DFT results

We ran r2SCAN+SOC on Cu2Ga2STe3 in C2 and found that its conventional cell volume is 398.8 Å³ and its number of formula units Z is 2.
When YZn2In in Cmcm is calculated with r2SCAN meta-GGA, the volume of the conventional unit cell (Z = 4) is 322.8 Å³.